monoclinic Mg2Si2Bi3Sb (C2) was studied in r2SCAN50+SOC, where its cell volume V equals 497.6 Å³, its number of formula units Z equals 2 and its volume per atom equals 31.10 Å³.
triclinic Au2FeCoF12 (P-1) was studied in r2SCAN+rVV10, where its cell volume V (16 atoms) equals 207.1 Å³.
Within SevenNet-l3i5 (machine-learned potential), tetragonal LuSiGeNbO8 (I-4m2) is found to have a cell volume V of 277.3 Å³ and a number of atoms in the cell of 24.
Within DFT (LDA), cadmium thiogallate (CdGa2S4) is found to have a cell volume V of 300.4 Å³ and a number of formula units Z of 2.
Within DFT (LDA), Zn7SeSTe5 (Cm) is found to have a cell volume V of 698.0 Å³ and a number of atoms in the cell of 28.
Within MACE-MPA-0 (machine-learned potential), La2NiCuSi4 (Amm2) is found to have a cell volume V of 295.7 Å³ and a number of formula units Z of 2.
CsLuSe2 (P-3m1) was studied in DFT-r2SCAN, where its cell volume V equals 126.5 Å³ and its number of formula units Z equals 1.
monoclinic MgRu5 (Pm) was studied in DFT-r2SCAN, where its cell volume V equals 1156 Å³, its number of atoms in the cell equals 78 and its volume per atom equals 14.82 Å³.
orthorhombic LiMnSBr (Pmn2_1) was studied in r2SCAN+U+rVV10, where its cell volume V (8 atoms) equals 186.2 Å³.
Within MS-PBEl, triclinic AlPS3Se (P1) is found to have a cell volume V (Z = 1) of 151.5 Å³.
Within DFT-r2SCAN, tetragonal Y5In2Bi (I4/mcm) is found to have a cell volume V of 934.4 Å³, a number of formula units Z of 4 and a volume per atom of 29.20 Å³.
orthorhombic Ba4Sb2O (Pnma) was studied in DFT-r2SCAN, where its cell volume V equals 1072 Å³ and its number of atoms in the cell equals 28.